When MnSn₂ (space group I4/mcm, no. 140) (300 K) is calculated with r2SCAN meta-GGA, the size of cubic forces relative to harmonic forces in per cent for classical thermal motion is 23, the four-phonon percentage of the total scattering rate of heat-carrying phonons is 12 and the coherence contribution to lattice thermal conductivity in percent is 5. We ran r2SCAN meta-GGA on Y₂O₂Te (space group Fddd, no. 70) (600 K) and found that its size of cubic forces relative to harmonic forces in per cent for classical thermal motion is 21, its four-phonon percentage of the total scattering rate of heat-carrying phonons is 11 and its coherence contribution to lattice thermal conductivity in percent is 14. We ran r²SCAN+rVV10 on NaGdCl₄ (space group P1̄, no. 2) (300 K) and found that its size of cubic forces relative to harmonic forces in per cent for classical thermal motion is 22, its four-phonon percentage of the total scattering rate of heat-carrying phonons is 15 and its coherence contribution to lattice thermal conductivity in percent is 27. When Y₄Al₂O₉ (space group P2₁/c, no. 14) (600 K) is calculated with r2SCAN meta-GGA, the size of cubic forces relative to harmonic forces in per cent for classical thermal motion is 20, the four-phonon percentage of the total scattering rate of heat-carrying phonons is 17 and the coherence contribution to lattice thermal conductivity in percent is 45. We ran r²SCAN+U on double perovskite Dy₂NiMnO₆ (300 K) and found that its size of cubic forces relative to harmonic forces in per cent for classical thermal motion is 14, its four-phonon percentage of the total scattering rate of heat-carrying phonons is 6 and its coherence contribution to lattice thermal conductivity in percent is 5. We ran r2SCAN meta-GGA on FeSi (space group Pm-3m) (at 600 K) and found that its size of cubic forces relative to harmonic forces in per cent for classical thermal motion is 19, its four-phonon percentage of the total scattering rate of heat-carrying phonons is 15 and its coherence contribution to lattice thermal conductivity in percent is 1. When Ca₂CuO₂F₂ (space group I4/mmm, no. 139) (300 K) is calculated with r2SCAN meta-GGA, the size of cubic forces relative to harmonic forces in per cent for classical thermal motion is 18, the four-phonon percentage of the total scattering rate of heat-carrying phonons is 12 and the coherence contribution to lattice thermal conductivity in percent is 8. When K2LiInBi2 (space group Ibam) (at 300 K) is calculated with r²SCAN+rVV10, the size of cubic forces relative to harmonic forces in per cent for classical thermal motion is 25, the four-phonon percentage of the total scattering rate of heat-carrying phonons is 8 and the coherence contribution to lattice thermal conductivity in percent is 6. When La₃CrWO₆S₃ (space group P6₃/m, no. 176) (300 K) is calculated with r2SCAN meta-GGA, the size of cubic forces relative to harmonic forces in per cent for classical thermal motion is 15, the four-phonon percentage of the total scattering rate of heat-carrying phonons is 6 and the coherence contribution to lattice thermal conductivity in percent is 9. When BaLa₂WO₇ (space group P2₁/c, no. 14) (300 K) is calculated with r2SCAN meta-GGA, the size of cubic forces relative to harmonic forces in per cent for classical thermal motion is 16, the four-phonon percentage of the total scattering rate of heat-carrying phonons is 4 and the coherence contribution to lattice thermal conductivity in percent is 20. We ran r²SCAN+U on CaMnRuO₆ (space group P312, no. 149) (600 K) and found that its size of cubic forces relative to harmonic forces in per cent for classical thermal motion is 23, its four-phonon percentage of the total scattering rate of heat-carrying phonons is 7 and its coherence contribution to lattice thermal conductivity in percent is 17. When Sr₅As₄ (space group Cmce, no. 64) (600 K) is calculated with r²SCAN+rVV10, the size of cubic forces relative to harmonic forces in per cent for classical thermal motion is 28, the four-phonon percentage of the total scattering rate of heat-carrying phonons is 11 and the coherence contribution to lattice thermal conductivity in percent is 29. When Ti8GeSi7 (space group P-1) (at 600 K) is calculated with r2SCAN meta-GGA, the size of cubic forces relative to harmonic forces in per cent for classical thermal motion is 18 and the four-phonon percentage of the total scattering rate of heat-carrying phonons is 3. We ran r2SCAN meta-GGA on AgRhSnS₄ (space group Imma, no. 74) (300 K) and found that its size of cubic forces relative to harmonic forces in per cent for classical thermal motion is 16, its four-phonon percentage of the total scattering rate of heat-carrying phonons is 8 and its coherence contribution to lattice thermal conductivity in percent is 3. We ran r2SCAN meta-GGA on Ca₂BN₂F (space group Pnma, no. 62) (600 K) and found that its size of cubic forces relative to harmonic forces in per cent for classical thermal motion is 24, its four-phonon percentage of the total scattering rate of heat-carrying phonons is 21 and its coherence contribution to lattice thermal conductivity in percent is 26. When Ti₃SnO₈ (space group P2, no. 3) (600 K) is calculated with r2SCAN meta-GGA, the size of cubic forces relative to harmonic forces in per cent for classical thermal motion is 20, the four-phonon percentage of the total scattering rate of heat-carrying phonons is 9 and the coherence contribution to lattice thermal conductivity in percent is 24. We ran r2SCAN meta-GGA on CaAsP (space group C2, no. 5) (300 K) and found that its size of cubic forces relative to harmonic forces in per cent for classical thermal motion is 19, its four-phonon percentage of the total scattering rate of heat-carrying phonons is 4 and its coherence contribution to lattice thermal conductivity in percent is 3. We ran r2SCAN meta-GGA on BaPtF (space group R3̄m, no. 166) (300 K) and found that its size of cubic forces relative to harmonic forces in per cent for classical thermal motion is 19, its four-phonon percentage of the total scattering rate of heat-carrying phonons is 7 and its coherence contribution to lattice thermal conductivity in percent is 1. We ran r²SCAN+rVV10 on In2Te5(I) (space group Cc) (at 600 K) and found that its size of cubic forces relative to harmonic forces in per cent for classical thermal motion is 29, its four-phonon percentage of the total scattering rate of heat-carrying phonons is 19 and its coherence contribution to lattice thermal conductivity in percent is 14. When FeGeF₆ (space group P1̄, no. 2) (300 K) is calculated with r²SCAN+U, the size of cubic forces relative to harmonic forces in per cent for classical thermal motion is 17, the four-phonon percentage of the total scattering rate of heat-carrying phonons is 15 and the coherence contribution to lattice thermal conductivity in percent is 8. We ran r²SCAN+rVV10 on CaLa₂Te₄ (space group P2/m, no. 10) (300 K) and found that its size of cubic forces relative to harmonic forces in per cent for classical thermal motion is 20, its four-phonon percentage of the total scattering rate of heat-carrying phonons is 8 and its coherence contribution to lattice thermal conductivity in percent is 3. We ran r2SCAN meta-GGA on Li3BO3 (space group P21/c) (at 600 K) and found that its size of cubic forces relative to harmonic forces in per cent for classical thermal motion is 22, its four-phonon percentage of the total scattering rate of heat-carrying phonons is 14 and its coherence contribution to lattice thermal conductivity in percent is 27. We ran r2SCAN meta-GGA on YBi(PO₄)₂ (space group I4̄m2, no. 119) (300 K) and found that its size of cubic forces relative to harmonic forces in per cent for classical thermal motion is 13, its four-phonon percentage of the total scattering rate of heat-carrying phonons is 7 and its coherence contribution to lattice thermal conductivity in percent is 4. When CaSi₂B₂O₈ (space group P1̄, no. 2) (600 K) is calculated with r2SCAN meta-GGA, the size of cubic forces relative to harmonic forces in per cent for classical thermal motion is 14, the four-phonon percentage of the total scattering rate of heat-carrying phonons is 15 and the coherence contribution to lattice thermal conductivity in percent is 50.